First-principles data

r2SCAN with HSE06 band edges gives a crystalline PdRe/zirconia stack (remark: a learned potential made the glass; doubtful) a barrier height ΦBp of 3.466 eV. r2SCAN with HSE06 band edges gives a Ca₃Cr/hafnium oxide stack (remark: a learned potential made the glass; doubtful) a barrier height ΦBp of 4.62 eV. r2SCAN with HSE06 band edges predicts that crystalline CdW on amorphous HfO2 with 7 O/nm² between them (remark: a learned potential made the glass; doubtful) has a barrier height ΦBp of 3.393 eV.